crystal	symmetry	theory	remark	result
InAuO	Cmme	r2SCAN+D3(BJ)	-	volume of the conventional unit cell (12 atoms) 238.0 Å³
VWS3Se	#156	rVV10	-	volume of the conventional unit cell 114.0 Å³; number of atoms in the cell 6; volume per atom 19.00 Å³
K4Pd3Se2	P-3m1	r2SCAN	-	volume of the conventional unit cell (Z = 1) 237.1 Å³
CsBrF6	R-3	PBEsol	-	volume of the conventional unit cell (hexagonal axes) 440.6 Å³; number of formula units Z 3
TiO2	#180	vdW-DF-cx	-	volume of the conventional unit cell 174.3 Å³; number of formula units Z 3
La3Pd4Cu4	#71	HSE06	-	volume of the conventional unit cell 437.0 Å³; number of formula units Z 2; volume per atom 19.86 Å³
In4Te3	R-3m	optB86b-vdW	-	volume of the conventional unit cell (hexagonal axes) 644.8 Å³; number of formula units Z 3; volume per atom 30.71 Å³
Ir3CuCo2Al6	#164	MACE-MPA-0 (machine-learned potential)	-	volume of the conventional unit cell (Z = 1) 156.4 Å³
Sr4PbO6	R-3c	MS2	-	volume of the conventional unit cell (hexagonal axes, Z = 6) 1063 Å³
CdHgZn3S5	R3m	PBEsol	-	volume of the conventional unit cell (hexagonal axes) 642.3 Å³; number of formula units Z 3
Ti3AuIn2	P4/mmm	TPSS	-	volume of the conventional unit cell 108.4 Å³; number of atoms in the cell 6
BiCuO3	#161	r2SCAN	-	volume of the conventional unit cell (hexagonal axes) 351.3 Å³; number of formula units Z 6; volume per atom 11.71 Å³
Zr3GeO8	I-42m	PBEsol	-	volume of the conventional unit cell (Z = 2) 260.7 Å³; volume per atom 10.86 Å³
CsCl-type ZnY	-	PET-OMat-S (machine-learned potential)	-	volume of the conventional unit cell (Z = 1) 45.84 Å³
Co6Ge2Si	P-62m	r2SCAN+rVV10	-	volume of the conventional unit cell (Z = 1) 100.9 Å³; volume per atom 11.22 Å³
La2ZnRhSe6	#1	r2SCAN+rVV10	-	volume of the conventional unit cell (80 atoms) 1922 Å³
Mg2SeTe	#156	PBEsol	-	volume of the conventional unit cell 118.3 Å³; number of formula units Z 1; volume per atom 29.58 Å³
CoGe2	#140	SevenNet-l3i5 (machine-learned potential)	-	volume of the conventional unit cell 171.1 Å³; number of atoms in the cell 12
Hf2GeO6	I4/mmm	SevenNet-0 (machine-learned potential)	-	volume of the conventional unit cell 188.4 Å³; number of formula units Z 2; volume per atom 10.46 Å³
Hf5S6Te4	P3m1	r2SCAN+D3(BJ)	-	volume of the conventional unit cell 381.9 Å³; number of formula units Z 1; volume per atom 25.46 Å³
ScCrTaO7	#15	r2SCAN+rVV10	-	volume of the conventional unit cell 1034 Å³; number of formula units Z 8; volume per atom 12.93 Å³
Bi2Pt3Se6	#156	r2SCAN	-	volume of the conventional unit cell 279.3 Å³; number of atoms in the cell 11
V4W3Al	#47	r2SCAN	-	volume of the conventional unit cell (Z = 1) 115.1 Å³
Y2SiTe	#141	MACE-MPA-0 (machine-learned potential)	-	volume of the conventional unit cell 441.7 Å³; number of atoms in the cell 16
Zr2Ir2GaAl	#187	PBEsol	doubtful: it relaxed to a cell whose proportions differ from the given one's by over 8%	volume of the conventional unit cell 98.46 Å³; number of formula units Z 1; volume per atom 16.41 Å³
PdNiAs	#189	LDA	-	volume of the conventional unit cell (Z = 3) 119.0 Å³
Ca2GeP2	#36	r2SCAN	-	volume of the conventional unit cell (Z = 4) 449.8 Å³; volume per atom 22.49 Å³
zinc-blende GaAs	#216	PET-OMAD-S (machine-learned potential)	-	volume of the conventional unit cell (8 atoms) 181.7 Å³
CaZr4O9	#12	r2SCAN	-	volume of the conventional unit cell (56 atoms) 695.5 Å³
Ti7InH2	#187	PBEsol	-	volume of the conventional unit cell (10 atoms) 139.6 Å³
Bi2O2S	#58	r2SCAN+rVV10	-	volume of the conventional unit cell 176.0 Å³; number of formula units Z 2
RbAuI3	#12	r2SCAN+rVV10	-	volume of the conventional unit cell 794.6 Å³; number of atoms in the cell 20